* YMgCrS4 (yttrium magnesium chromium sulfide) (Imma): r²SCAN m_e* 0.97 m_e
* Cd3Mg3S4Se2 (P3m1), using the Mg3Zn3S4Se2 cell parameters: GGA-PBEsol m_e* 0.19 m_e
* CdCs2BrCl3 (Immm): r²SCAN+rVV10 m_e* 0.51 m_e
* Ag4GeO5 (I4): r²SCAN m_e* 0.41 m_e
* Cd2SnBr6 (cadmium tin bromide) (C2/m): r²SCAN+D3(BJ) m_e* 0.57 m_e
* Tl2CeAg2S4 (thallium cerium silver sulfide) (C2/m): r²SCAN+rVV10 m_e* 39.00 m_e
* C3H2F6O4S2 (P21), at 4 GPa: EV93 (remark: doubtful) m_e* 5.02 m_e
* CoC4O4·6H2O (P21/c): r²SCAN+U+rVV10 m_e* 3.80 m_e
* C6H8Cl6Cu2N4 (P-1), (001) biaxial strain, ε = -2.4%: r²SCAN+D3(BJ) (remark: not the ground state; doubtful) m_e* 2.91 m_e
* Ag2SbO4 (P4122): r²SCAN m_e* 10.00 m_e
* Ga2Te2ICl (Cm): r²SCAN+rVV10 m_e* 0.34 m_e
* Bi2GdO4F (P4/mmm): r²SCAN m_e* 0.30 m_e
* C12H36Cl12O6S6Tc3 (P-1), at 3 GPa: BEEF-vdW (remark: doubtful) m_e* 7.90 m_e
* Y2Sr2O2S3 (C2/m), using the Sr2Bi2O2S3 cell parameters: EV93 (remark: doubtful) m_e* 0.78 m_e
* C7H9BO3 (P21/c): r²SCAN+rVV10 m_e* 3.30 m_e
* perovskite CrYO3, +0.8% axial strain in the [100] direction: GGA-PBEsol (remark: not the ground state; doubtful: the result may have an error that comes from the set-up or the analysis) m_e* 1.15 m_e
* Ba2LaAg5S6 (barium lanthanum silver sulfide) (C2/m): r²SCAN m_e* 0.72 m_e
* LiTiIrSi (lithium titanium iridium silicide) (F-43m): SCAN+rVV10 m_e* 0.69 m_e
* GaAlS3 (gallium aluminum sulfide) (Cmc21), isolated sheet, 1L: r²SCAN+D3(BJ) m_e* 0.35 m_e
* Mg30ZnTiO32 (magnesium zinc titanium oxide) (P4/mmm): r²SCAN+U m_e* 0.38 m_e
* NbCs2OCl5 (I4mm): r²SCAN+rVV10 m_e* 2.00 m_e
* RbNa2CuO2 (rubidium sodium copper oxide) (I4/mmm): optB88-vdW m_e* 0.69 m_e
* Li3Mg2F7 (lithium magnesium fluoride) (Cmc21): r²SCAN m_e* 0.66 m_e
* Mn3MoO6 (manganese molybdenum oxide) (R-3): optB88-vdW+U m_e* 1.10 m_e
* BaTi2O5 (C2/m): r²SCAN m_e* 0.96 m_e
* Rb2CeSnSe4 (rubidium cerium tin selenide) (P2/m): r²SCAN+rVV10 m_e* 17.00 m_e
* Mg3ZnSe2Te2 (R3m): r²SCAN m_e* 0.17 m_e
* LiCsSiP2 (C2/m): r²SCAN+rVV10 m_e* 0.34 m_e
* C9H9N3O5 (P21): r²SCAN+rVV10 m_e* 15.00 m_e
* half-Heusler HfNiSn (F-43m): r²SCAN m_e* 0.56 m_e
* Li3RuCl8 (lithium ruthenium chloride) (C222): r²SCAN m_e* 6.20 m_e
* SnP4O11 (Cmce): r²SCAN m_e* 0.83 m_e